DFT results

## Sn2RhBa (Cmcm, orthorhombic)
r2SCAN meta-GGA results
reflectivity at 450 nm: 41 %
reflectivity at 550 nm: 38 %
reflectivity at 633 nm: 37 %
reflectivity at 650 nm: 37 %